Ca5Al2Sn (space group I4/mcm)
functional: r2SCAN
elastic constant C11: 54.6 GPa
elastic constant C12: 21.1 GPa
elastic constant C13: 23.2 GPa
elastic constant C33: 40.7 GPa
elastic constant C44: 24.4 GPa
elastic constant C66: 30.5 GPa

Mg6InSn5 (space group Immm)
functional: r2SCAN
elastic constant C11: 65.5 GPa
elastic constant C12: 32.4 GPa
elastic constant C13: 51.6 GPa
elastic constant C22: 92.2 GPa
elastic constant C23: 33.3 GPa
elastic constant C33: 61.7 GPa